{"compound": "Rb3Np(PO4)2", "space_group": "#12", "method": "r²SCAN", "effective DOS N_v (T = 300 K) [cm⁻³]": 9.8e+20, "splitting between the top valence band and the next same-spin band [eV]": 0.00}
{"compound": "copper metavanadate (CuV2O6)", "space_group": "#2", "method": "r²SCAN", "effective DOS N_v (T = 300 K) [cm⁻³]": 3.9e+20, "splitting between the top valence band and the next same-spin band [eV]": 0.54, "E_VBM − E_VBM(opposite spin) [eV]": 0.28}
{"compound": "CsZnNpS3", "space_group": "#63", "method": "r2SCAN+rVV10", "effective DOS N_v (T = 300 K) [cm⁻³]": 1.4e+20, "splitting between the top valence band and the next same-spin band [eV]": 0.00, "E_VBM − E_VBM(opposite spin) [eV]": 2.31}
{"compound": "Pb3Fe2F12", "space_group": "#2", "method": "r2SCAN+U", "effective DOS N_v (T = 300 K) [cm⁻³]": 5.2e+20, "splitting between the top valence band and the next same-spin band [eV]": 0.00, "E_VBM − E_VBM(opposite spin) [eV]": 0.01}
{"compound": "C6H10CuN8O6", "space_group": "#2", "method": "r2SCAN+rVV10", "effective DOS N_v (T = 300 K) [cm⁻³]": 8.9e+20, "splitting between the top valence band and the next same-spin band [eV]": 1.40, "E_VBM − E_VBM(opposite spin) [eV]": 1.25}
{"compound": "Sr2VO(AsO4)2", "space_group": "Cc", "method": "r2SCAN+U", "effective DOS N_v (T = 300 K) [cm⁻³]": 8.3e+20, "splitting between the top valence band and the next same-spin band [eV]": 0.00, "E_VBM − E_VBM(opposite spin) [eV]": 1.17}
{"compound": "RbUH2Br8", "space_group": "#2", "method": "r2SCAN+rVV10", "effective DOS N_v (T = 300 K) [cm⁻³]": 2.3e+21, "splitting between the top valence band and the next same-spin band [eV]": 0.37, "E_VBM − E_VBM(opposite spin) [eV]": 0.42}
{"compound": "FeAlCrO4", "space_group": "C2/c", "method": "r2SCAN+U", "effective DOS N_v (T = 300 K) [cm⁻³]": 5.6e+20, "splitting between the top valence band and the next same-spin band [eV]": 0.01, "E_VBM − E_VBM(opposite spin) [eV]": 1.22}
{"compound": "SrSc(PO4)2", "space_group": "#12", "method": "r²SCAN", "effective DOS N_v (T = 300 K) [cm⁻³]": 1.1e+20, "splitting between the top valence band and the next same-spin band [eV]": 0.13, "E_VBM − E_VBM(opposite spin) [eV]": 0.04}
{"compound": "Sr2BiCrO6", "space_group": "#12", "method": "r2SCAN+U", "effective DOS N_v (T = 300 K) [cm⁻³]": 5.4e+19, "splitting between the top valence band and the next same-spin band [eV]": 0.26, "E_VBM − E_VBM(opposite spin) [eV]": 1.00}
{"compound": "Mn2NbV3O12", "space_group": "#12", "method": "r2SCAN+U", "effective DOS N_v (T = 300 K) [cm⁻³]": 3.4e+19, "splitting between the top valence band and the next same-spin band [eV]": 0.04, "E_VBM − E_VBM(opposite spin) [eV]": 1.75}
{"compound": "Er2V2O7", "space_group": "#227", "method": "r2SCAN+U", "effective DOS N_v (T = 300 K) [cm⁻³]": 1.5e+21, "splitting between the top valence band and the next same-spin band [eV]": 0.00, "E_VBM − E_VBM(opposite spin) [eV]": 1.25}
{"compound": "Cs3U2SCl10", "space_group": "#139", "method": "r2SCAN+U", "effective DOS N_v (T = 300 K) [cm⁻³]": 7e+20, "splitting between the top valence band and the next same-spin band [eV]": 1.11, "E_VBM − E_VBM(opposite spin) [eV]": 1.24}
{"compound": "NaMn2MoF8", "space_group": "#65", "method": "r2SCAN+U", "effective DOS N_v (T = 300 K) [cm⁻³]": 6.4e+20, "splitting between the top valence band and the next same-spin band [eV]": 0.11, "E_VBM − E_VBM(opposite spin) [eV]": 0.36}
{"compound": "NaPa2WO8", "space_group": "#65", "method": "r²SCAN", "effective DOS N_v (T = 300 K) [cm⁻³]": 7.2e+20, "splitting between the top valence band and the next same-spin band [eV]": 2.82, "E_VBM − E_VBM(opposite spin) [eV]": 2.91}
{"compound": "CeRhTe", "space_group": "#216", "method": "r²SCAN", "effective DOS N_v (T = 300 K) [cm⁻³]": 7e+20, "splitting between the top valence band and the next same-spin band [eV]": 1.29, "E_VBM − E_VBM(opposite spin) [eV]": 0.57}
{"compound": "YNi2SbO6", "space_group": "#146", "method": "r2SCAN+U", "effective DOS N_v (T = 300 K) [cm⁻³]": 1.3e+21, "splitting between the top valence band and the next same-spin band [eV]": 0.00, "E_VBM − E_VBM(opposite spin) [eV]": 0.09}
{"compound": "Ca3PuO6", "space_group": "R-3", "method": "r²SCAN", "effective DOS N_v (T = 300 K) [cm⁻³]": 6e+20, "splitting between the top valence band and the next same-spin band [eV]": 0.00, "E_VBM − E_VBM(opposite spin) [eV]": 1.26}
{"compound": "CaEu2B10O19", "space_group": "#5", "method": "r²SCAN", "effective DOS N_v (T = 300 K) [cm⁻³]": 6.4e+20, "splitting between the top valence band and the next same-spin band [eV]": 0.04, "E_VBM − E_VBM(opposite spin) [eV]": 0.23}
{"compound": "Fe4Ti2O9", "space_group": "P-1", "method": "r2SCAN+U", "effective DOS N_v (T = 300 K) [cm⁻³]": 5.2e+20, "splitting between the top valence band and the next same-spin band [eV]": 0.05, "E_VBM − E_VBM(opposite spin) [eV]": 1.15}
{"compound": "lanthanum cobalt manganite (La2CoMnO6)", "space_group": "#14", "method": "r2SCAN+U", "effective DOS N_v (T = 300 K) [cm⁻³]": 4.9e+19, "splitting between the top valence band and the next same-spin band [eV]": 0.00, "E_VBM − E_VBM(opposite spin) [eV]": 0.10}
{"compound": "K3Mg2VF9", "space_group": "#164", "method": "r2SCAN+U", "effective DOS N_v (T = 300 K) [cm⁻³]": 5.4e+21, "splitting between the top valence band and the next same-spin band [eV]": 0.00}
{"compound": "CsPu3F9", "space_group": "#38", "method": "r²SCAN", "effective DOS N_v (T = 300 K) [cm⁻³]": 1.2e+20, "splitting between the top valence band and the next same-spin band [eV]": 0.38}
{"compound": "plutonium trifluoride (PuF3)", "space_group": "#194", "method": "r²SCAN", "effective DOS N_v (T = 300 K) [cm⁻³]": 3.7e+21, "splitting between the top valence band and the next same-spin band [eV]": 0.00}
{"compound": "C20H18N4NiO6", "space_group": "#2", "method": "r2SCAN+rVV10", "effective DOS N_v (T = 300 K) [cm⁻³]": 4.8e+20, "splitting between the top valence band and the next same-spin band [eV]": 0.14, "E_VBM − E_VBM(opposite spin) [eV]": 0.04}